Simulation summary

Crystal; Symmetry; System; Functional; Remark; Result
Ni3EuN3; C2/c; -; r2SCAN+rVV10; -; magnetic moment 0.0 Bohr magnetons per atom
KZr30Ge6Si2N10Te4; P2/m; -; r²SCAN; -; volume 19 Å3/atom
V2Ga2O7; C2/c; T = 600 K; r2SCAN+U; -; "frequency ω at which the normalized cumulative κL of 100 nm grains reaches 50% 75 cm-1; frequency ω at which the normalized cumulative κL of 100 nm grains reaches 90% 420 cm-1"
UCs2O2Se2; C2/m; -; r2SCAN+rVV10; -; volume 29 Å3/atom
Al2Cu2TeSe3; C2; -; r²SCAN; signs depend on the cell's orientation; "electro-optic tensor element r12 -0.36 pm/V; electro-optic tensor element r61 -0.07 pm/V"
AlB2-type BaGa2; P6/mmm; -; WC; -; "electronic density of states near the Fermi level (within about 0.2 eV) 0.666 states/eV per atom; mean Fermi velocity ⟨vF⟩ 2.979 10⁵ m/s"
Al3InAu4Y2; P-4m2; -; r²SCAN; -; "minimum gold–aluminum bond distance d_min 2.44 Å; minimum gold–indium bond distance d_min 2.70 Å; minimum yttrium–gold bond distance d_min 3.29 Å"
BiAu9Sr2; R-3m; -; r²SCAN; -; N(EF) with SOC 0.24 per eV per atom